DFT results

Compound & Space group & System & measured & Functional & Remark & Result \\
\hline
trigonal Gd$_2$GeI$_2$ & P$\bar{3}$m1, no. 164 & at 600 K & - & r²SCAN+rVV10 & - & lattice thermal conductivity 2.4 W m-1 K-1; monoisotopic lattice thermal conductivity 2.4 W m-1 K-1; κ$_L$ at 100 nm grain size 1.8 W m-1 K-1; lattice contribution to the thermal diffusivity 2.0 mm²/s; ρc_v 1.23 MJ/(m³ K); C$_v$-weighted anharmonic phonon linewidth as % of frequency 1.7 \\
trigonal Ni$_2$Au & P$\bar{3}$m1, no. 164 & on the lattice of Rh2Au & - & rSCAN & doubtful & total magnetic moment per atom 0.49 μ_B/atom \\
monoclinic SrAlVO$_5$ & C2/c, no. 15 & - & - & r²SCAN & - & magnitude of the Al quadrupole coupling constant 23.1 MHz; highest Al NQR frequency 6.83 MHz; vanadium electric field gradient (V$_{zz}$) 2.12 ×10²¹ V/m²; quadrupole asymmetry parameter for vanadium 0.84; magnitude of the V quadrupole coupling constant 2.67 MHz; highest V NQR frequency 0.529 MHz \\
monoclinic double perovskite Sr$_2$CaMoO$_6$ & - & nitrogen at the oxygen position, site 4e at 0.36 0.23 0.05 & - & r²SCAN with HSE06 band edges & further charges may be stable & N$_{unpaired}$ (q = +3) 0.00; N$_{unpaired}$ (q = +2) 1; N$_{unpaired}$ (q = -1) 0.00 \\
monoclinic GaP$_3$O$_9$ & Cc, no. 9 & - & - & r²SCAN & - & C44 47.9 GPa; C55 56.4 GPa; C66 68.3 GPa; C15 -15.4 GPa; C25 -5.8 GPa; C35 -5.6 GPa \\
cubic Laves phase GdRh$_2$ & - & - & a = 7.514 Å (C15 Cu2Mg type) & HSE06+D3 & - & lattice parameter along the a axis 7.388 Å \\
tetragonal Cs$_2$PdF$_4$ & P4/mmm, no. 123 & - & - & r²SCAN shifted to the HSE06 gap & - & n$_∞$ 1.53; ε$_{inf}$ 2.33; index of refraction n for 589 nm light 1.54; double refraction at long wavelengths 0.028; 589 nm birefringence 0.029; Abbe value 52 \\
monoclinic FeInVF$_6$ & C2, no. 5 & - & - & r²SCAN+U & - & hydrostatic pressure coefficient of the energy gap -31.6 meV/GPa; theoretical band-gap deformation potential dE_g/d ln V 0.99 eV; theoretical V(∂E$_g$^dir/∂V) 1.09 eV; normalized volume derivative of the magnetic moment, (V/M)(dM/dV) 0.00; bulk modulus −V(∂P/∂V) 31.5 GPa \\
Rb3Ac3UTe8 & R-3m & - & - & r²SCAN+rVV10 & - & energy above the ground-state hull 47 meV atom⁻¹; cohesion energy 4.24 eV atom⁻¹; calculated density 5.44 g cm⁻³ \\
monoclinic InSiS$_3$ & C2/m, no. 12 & - & - & r²SCAN+rVV10 & - & volume 21.9 A^3/atom \\
tetragonal BaMgAuSn$_2$ & I$\bar{4}$m2, no. 119 & - & - & r²SCAN & - & volume 27.5 A^3/atom \\
(101) tetragonal Ti$_2$Fe$_2$RhIrAl$_2$ surface & P$\bar{4}$m2, no. 115 & terminated by 2 Fe over 2 Al, from the bulk band edges & - & HSE06 & - & VBM depth below vacuum 4.11 eV \\
amorphous Lu0.6Ga0.4O1.5 on 4H-SiC & - & - & - & r²SCAN & a learned potential made the glass & gate insulator density ρ$_{ins}$ 7.850 g cm⁻³; gate dielectric optical permittivity ε$_{opt}$ 3.585 \\
hexagonal La$_3$NiInS$_7$ & P6$_3$, no. 173 & - & - & r²SCAN & - & distance between the nearest indium and sulfur atoms 2.41 Å; distance between the nearest nickel and sulfur atoms 2.46 Å; distance between the nearest lanthanum and sulfur atoms 2.87 Å \\
orthorhombic NiSnSb & Pmn2$_1$, no. 31 & - & - & r²SCAN & metallic, and in good metals electrons carry most of the heat & B/G 2.88; longitudinal sound velocity 4.06 km s⁻¹; sound velocity v$_T$ (shear mode) 1.98 km s⁻¹; Debye-averaged speed of sound 2.22 km s⁻¹; T$_{Debye}$ 241 K; κ$_{min}$ 0.59 W m-1 K-1 \\
rhombohedral CoSnF$_6$ & R$\bar{3}$, no. 148 & - & - & HSEsol & - & maximum local spin moment 2.735 Bohr magnetons \\
orthorhombic BaAgBi$_3$ & Pmn2$_1$, no. 31 & - & - & r²SCAN+rVV10 & - & density of states at the Fermi level with spin-orbit coupling 0.40 per eV per atom \\
orthorhombic KNbV$_2$O$_8$ & Pnma, no. 62 & - & - & r²SCAN & - & energy above the ground-state hull 0.0 meV atom⁻¹; cohesion energy 5.93 eV atom⁻¹; calculated density 3.30 g cm⁻³ \\
trigonal Cs$_3$NaW$_2$O$_8$ & P$\bar{3}$m1, no. 164 & - & - & r²SCAN & - & C11 45.5 GPa; C12 22.2 GPa; C13 8.5 GPa; C33 72.5 GPa; C44 8.2 GPa; C14 3.2 GPa \\
AlTa3N4 & Pm-3m & - & - & r²SCAN & elastically unstable & calculated density 12.6 g cm⁻³ \\
rhombohedral Sc$_4$PtCu$_2$Ag & R$\bar{3}$m, no. 166 & - & - & r²SCAN & - & modulus of rigidity 40.1 GPa; Young's modulus 107 GPa; Poisson's ratio σ 0.33; calculated density 7.07 g cm⁻³; bulk modulus −V(∂P/∂V) 106 GPa; elastic anisotropy (universal index) 0.22 \\
Sr2Ga2Al2TeS7 & Cm & +2.4% uniaxial strain along [100] & - & PBEsol & - & static dielectric constant κ 10.2 \\
tetragonal Sn$_2$PbS$_3$ & I4/mmm, no. 139 & - & - & r²SCAN+rVV10 & - & volume 24.9 A^3/atom \\
tetragonal Y$_2$Ir$_3$AuSi$_4$ & P$\bar{4}$m2, no. 115 & - & - & r²SCAN & - & worst-axis resistivity scaling figure of merit ρ$_0$ × λ 55.8 ×10⁻¹⁶ Ω m² \\